Calculated properties

r2SCAN+U predicts that NiCrO4·H2O (C2/c) has a 50 K vibrational entropy of 9.0 J/(mol K), a 100 K vibrational entropy of 35.1 J/(mol K), a 200 K vibrational entropy of 91.8 J/(mol K), a 298 K vibrational entropy of 141.3 J/(mol K), a 600 K vibrational entropy of 252.9 J/(mol K) and a 1000 K vibrational entropy of 349.2 J/(mol K). r²SCAN gives RuAuZn2 (P4/mmm) an energy above the convex hull of 6 meV atom⁻¹, a cohesive energy of the solid of 3.33 eV per atom, a DOS(EF) of 0.35 per eV per atom, an unenhanced Sommerfeld coefficient γ of 3.28 mJ/(mol K²), a density of 12.47 g/cm^3 and a spin-orbit-corrected formation energy per atom of -0.177 eV per atom.